DFT results

Q: What does r2SCAN meta-GGA give for MgZr3Cu4 (I4/mmm)?
A: The elastic stiffness C11 is 162 GPa, the elastic stiffness C12 is 81.5 GPa, the elastic stiffness C13 is 102 GPa, the elastic stiffness C33 is 153 GPa, the elastic stiffness C44 is 41.7 GPa and the elastic stiffness C66 is 17.1 GPa.

Q: What does r2SCAN meta-GGA give for SrPtF6 (R-3)?
A: The elastic stiffness C15 is 9.5 GPa.

Q: What does r2SCAN meta-GGA give for Fe4RhAl5 (Pmmm)?
A: The elastic stiffness C11 is 244 GPa, the elastic stiffness C12 is 122 GPa, the elastic stiffness C13 is 69.5 GPa, the elastic stiffness C22 is 157 GPa, the elastic stiffness C23 is 111 GPa and the elastic stiffness C33 is 334 GPa.

Task: estimate the r2SCAN+rVV10 result for BaZnSn2F8 (P-1).
Answer: elastic stiffness C45 -0.8 GPa, elastic stiffness C46 -0.2 GPa and elastic stiffness C56 -2.9 GPa

Task: estimate the r2SCAN meta-GGA result for MnZr2Se4 (C2/m).
Answer: elastic stiffness C11 111 GPa, elastic stiffness C12 44.8 GPa, elastic stiffness C13 28.5 GPa, elastic stiffness C22 126 GPa, elastic stiffness C23 28.8 GPa and elastic stiffness C33 126 GPa

Task: estimate the r2SCAN meta-GGA result for Y2Mo3O12 (Pba2).
Answer: elastic stiffness C44 30.1 GPa, elastic stiffness C55 29.6 GPa and elastic stiffness C66 34.6 GPa

Task: estimate the r2SCAN meta-GGA result for WRu3Si2 (P4/mmm).
Answer: elastic stiffness C11 568 GPa, elastic stiffness C12 140 GPa, elastic stiffness C13 203 GPa, elastic stiffness C33 495 GPa, elastic stiffness C44 125 GPa and elastic stiffness C66 123 GPa

Q: What does r2SCAN meta-GGA give for SrNi3As2 (C2/m)?
A: The elastic stiffness C46 is 1.0 GPa.

Task: estimate the r2SCAN+rVV10 result for C26H40P2 (P-1).
Answer: elastic stiffness C44 5.9 GPa, elastic stiffness C55 5.6 GPa, elastic stiffness C66 5.9 GPa, elastic stiffness C14 -2.1 GPa, elastic stiffness C15 1.9 GPa and elastic stiffness C16 -1.1 GPa

Q: What does r2SCAN meta-GGA give for Ca2RhPdP2 (Pmc2_1)?
A: The elastic stiffness C11 is 114 GPa, the elastic stiffness C12 is 50.5 GPa, the elastic stiffness C13 is 51.7 GPa, the elastic stiffness C22 is 216 GPa, the elastic stiffness C23 is 80.1 GPa and the elastic stiffness C33 is 176 GPa.

Q: What does r2SCAN meta-GGA give for CaAgAu4In2 (R-3m)?
A: The elastic stiffness C11 is 136 GPa, the elastic stiffness C12 is 77.2 GPa, the elastic stiffness C13 is 58.4 GPa, the elastic stiffness C33 is 44.8 GPa, the elastic stiffness C44 is 14.0 GPa and the elastic stiffness C14 is -18.0 GPa.

Q: What does r2SCAN meta-GGA give for double perovskite Sr2GaTaO6 (Fm-3m)?
A: The elastic stiffness C11 is 307 GPa, the elastic stiffness C12 is 122 GPa and the elastic stiffness C44 is 112 GPa.

Task: estimate the r2SCAN+U result for Ba3Fe2Ge4O14 (C2).
Answer: elastic stiffness C44 50.1 GPa, elastic stiffness C55 47.8 GPa, elastic stiffness C66 30.4 GPa, elastic stiffness C15 6.5 GPa, elastic stiffness C25 -21.6 GPa and elastic stiffness C35 3.0 GPa

Task: estimate the r2SCAN+rVV10 result for ordered K0.5Li0.5NH2 (Pnma).
Answer: elastic stiffness C11 47.2 GPa, elastic stiffness C12 9.1 GPa, elastic stiffness C13 18.8 GPa, elastic stiffness C22 66.7 GPa, elastic stiffness C23 14.6 GPa and elastic stiffness C33 45.1 GPa

Task: estimate the r2SCAN meta-GGA result for La2B5 (C2/c).
Answer: elastic stiffness C46 -39.0 GPa

Q: What does r2SCAN meta-GGA give for V3MnGa2C2 (P3m1)?
A: The elastic stiffness C11 is 319 GPa, the elastic stiffness C12 is 76.3 GPa, the elastic stiffness C13 is 115 GPa, the elastic stiffness C33 is 312 GPa, the elastic stiffness C44 is 134 GPa and the elastic stiffness C14 is 1.7 GPa.

Task: estimate the r2SCAN+rVV10 result for C18H22CuN4O8S2 (P-1).
Answer: elastic stiffness C11 38.8 GPa, elastic stiffness C12 13.6 GPa, elastic stiffness C13 23.7 GPa, elastic stiffness C22 29.5 GPa, elastic stiffness C23 12.1 GPa and elastic stiffness C33 29.0 GPa

Task: estimate the r2SCAN meta-GGA result for NbAuZnAl (Pmmm).
Answer: elastic stiffness C11 211 GPa, elastic stiffness C12 120 GPa, elastic stiffness C13 117 GPa, elastic stiffness C22 240 GPa, elastic stiffness C23 117 GPa and elastic stiffness C33 218 GPa

Task: estimate the r2SCAN meta-GGA result for Ca2NiIrSn4 (Amm2).
Answer: elastic stiffness C44 37.2 GPa, elastic stiffness C55 36.6 GPa and elastic stiffness C66 66.3 GPa

Q: What does r2SCAN+rVV10 give for Tl2Ge2S5 (C2/c)?
A: The elastic stiffness C44 is 8.2 GPa, the elastic stiffness C55 is 9.7 GPa, the elastic stiffness C66 is 16.2 GPa, the elastic stiffness C15 is -3.5 GPa, the elastic stiffness C25 is 1.0 GPa and the elastic stiffness C35 is -2.6 GPa.

Task: estimate the r2SCAN meta-GGA result for K3Nb3O6(BO3)2 (P31m).
Answer: elastic stiffness C11 294 GPa, elastic stiffness C12 111 GPa, elastic stiffness C13 66.7 GPa, elastic stiffness C33 143 GPa, elastic stiffness C44 22.2 GPa and elastic stiffness C15 -1.2 GPa

Q: What does r2SCAN meta-GGA give for V3P2 (P4/m)?
A: The elastic stiffness C16 is 15.6 GPa.

Task: estimate the r2SCAN meta-GGA result for Tl3Ga9O2S13 (P-6).
Answer: elastic stiffness C11 62.3 GPa, elastic stiffness C12 32.1 GPa, elastic stiffness C13 19.7 GPa, elastic stiffness C33 83.9 GPa and elastic stiffness C44 16.5 GPa

Q: What does r2SCAN+rVV10 give for C18H14N2O4Zn (C2/c)?
A: The elastic stiffness C11 is 20.3 GPa, the elastic stiffness C12 is 11.6 GPa, the elastic stiffness C13 is 9.2 GPa, the elastic stiffness C22 is 15.9 GPa, the elastic stiffness C23 is 6.1 GPa and the elastic stiffness C33 is 10.5 GPa.